First-principles data

crystal, space group, method, result
LiMn₂O₄ (lithium manganate), "P2₁3, No. 198", r2SCAN+U, unit cell volume (Z = 8) 558.3 Å³
β-tin silicon, "I4₁/amd, No. 141", LDA, volume of the unit cell (4 atoms) 59.13 Å³; volume per atom 14.78 Å³
Al₃In₃PAs₅, "P1, No. 1", r²SCAN, unit cell volume (Z = 1) 300.1 Å³
SrAu₂AgGe, "Imm2, No. 44", r²SCAN, volume of the unit cell (Z = 2) 221.5 Å³; volume per atom 22.15 Å³